DFT results

DFT-r2SCAN run on orthorhombic RhSbO4 in Pnc2 finished: effective mass of electrons = 1.30 m₀
r2SCAN+D3(BJ)-ATM run on monoclinic C12H8AgN5O3 in C2, at p = 2 GPa finished: effective mass of electrons = 2.01 m₀
r2SCAN+rVV10 run on C12H9N3O2S in P-1 finished: effective mass of electrons = 9.70 m₀
r2SCAN+rVV10 run on monoclinic C32H32N2O4Zn in C2 finished: effective mass of electrons = 6.10 m₀